Simulation summary

tetragonal TaMoO4 (I4_1md, no. 109) was studied in hybrid DFT (HSE06), where its total spin moment per formula unit equals 0.00 μB.

Within DFT (r2SCAN), cubic Ta2O3Br4 (I4_132, no. 214) is found to have a total spin moment per formula unit of 0.00 μB.

orthorhombic BeNiAl3BO8 (Pmc2_1, no. 26) was studied in r2SCAN+U, where its total spin moment per formula unit equals 0.00 μB.

trigonal Pt4FeAl3 (P3m1, no. 156) was studied in DFT-PBEsol (remark: another spin order may be lower), where its total spin moment per formula unit equals 2.48 μB.

orthorhombic WMoRe2B2 (Fmm2, no. 42) was studied in DFT (r2SCAN), where its total spin moment per formula unit equals 0.00 μB.

Sc6Sn2As (P-62m) was studied in DFT (r2SCAN), where its total spin moment per formula unit equals 4.44 μB.

orthorhombic MnIrBi3 (Cmmm, no. 65) was studied in optB86b-vdW (remark: another spin order may be lower), where its total spin moment per formula unit equals 3.76 μB.

Co2PtNi (P4/mmm) was studied in SOGGA11, where its total spin moment per formula unit equals 4.63 μB.

monoclinic Ta2Te2O11 (C2/c, no. 15) was studied in DFT (r2SCAN), where its total spin moment per formula unit equals 0.00 μB.

Within DFT (r2SCAN), ErFe2Si2 (I4/mmm) (remark: 4f moments left out) is found to have a total spin moment per formula unit of 4.98 μB.

tetragonal CeOs2Si2 (I4/mmm, no. 139) was studied in DFT (r2SCAN), where its total spin moment per formula unit equals 0.99 μB.

monoclinic ZnFeAl2Te6 (P2, no. 3) was studied in r2SCAN+rVV10, where its total spin moment per formula unit equals 0.05 μB.

Within rev-vdW-DF2, tetragonal LaRuSi (P4/nmm, no. 129) is found to have a total spin moment per formula unit of 0.00 μB.

hexagonal Mn3Fe3Sn2 (P-6m2, no. 187) was studied in vdW-DF-C09 (remark: another spin order may be lower), where its total spin moment per formula unit equals 11.10 μB.

Within DFT (r2SCAN), Mg3Pd6Ga2Bi (I4/mmm) is found to have a total spin moment per formula unit of 0.00 μB.

orthorhombic LaSn (Cmcm, no. 63) was studied in DFT-PBE, where its total spin moment per formula unit equals 0.00 μB.